Sc$_{2}$RuCo in Fm$\bar{3}$m | DFT-LDA | unit cell volume (Z = 4) 235.0 Å³
LaPtPb2Si in I4mm | rev-vdW-DF2 | unit cell volume 254.9 Å³ | number of formula units Z 2